First-principles data

Compound & Symmetry & Functional & Remark & Result \\
\hline
YCl$_3$ & Cmcm & r2SCAN+D4 & - & net magnetic moment 0.00 μB per formula unit \\
antiperovskite Mn$_3$CuN & - & r2SCAN+rVV10 & not the ground state & net moment per formula unit 10.65 μB \\
L10 FeNi & - & AM05 & - & net magnetic moment 3.16 μB per formula unit \\
MoNiP$_8$ & P-31c & DFT-r2SCAN & - & total spin moment 0.00 μB/formula unit \\
Ag$_{16}$ScGa$_7$B$_8$S$_{32}$ & I-4 & r2SCANh & - & net moment per formula unit 0.00 μB \\
GaAl$_3$O$_6$ & P2 & DFT-PBE & - & net magnetic moment 0.00 μB per formula unit \\
BaMgIn3 & I-4m2 & DFT-r2SCAN & - & net magnetic moment 0.00 μB per formula unit \\
Sr$_2$FeIr & R3m & r2SCAN+rVV10 & - & net moment 0.00 μB/formula unit \\
Rb2CoF6 & I4/mmm & DFT-r2SCAN & - & total spin moment 1.00 μB/formula unit \\
LaPtNi4 & Cmmm & DFT-HSE06 & - & net moment 2.64 μB/formula unit \\
URh2Ge2 & P4/nmm & DFT-PBEsol & not the ground state & total magnetic moment 1.97 μB/formula unit \\
ZrTi$_2$N$_3$I$_3$ & P2$_1$/m & r2SCAN+rVV10 & - & total magnetic moment per formula unit 0.00 μB \\